First-principles data

1. P42/mnm MgF2(110) on Fm-3m VN(100): r2SCAN+rVV10 (remark: this method missed its lab check) film's through-thickness static dielectric constant κ 5.39